Calculated properties

Compound, Space group, Functional, Color coordinate L*, "CIELAB a* (+ red, − green)", "CIELAB b* (+ yellow, − blue)", Metric chroma C*ab
Ag5PtSc6, Immm, r2SCAN meta-GGA, 67, 12, 5, 13
MgPd3Au3, P63/m, r2SCAN meta-GGA, 82, 1, 5, 5
Sc6Sn2C, Fm-3m, r2SCAN meta-GGA, 70, 1, -2, 3
Cu4Pd8La, I4/mmm, r2SCAN meta-GGA, 78, 2, 2, 3
La6SeBr8, R-3, r²SCAN+rVV10, 71, -6, 10, 11
Sn2Zn2Sc, Cmcm, r2SCAN meta-GGA, 84, 0.00, -2, 2
CrMo2V, F-43m, r2SCAN meta-GGA, 82, 3, 1, 3
Al5Ag7Ba, Imm2, r2SCAN meta-GGA, 85, -1, 2, 2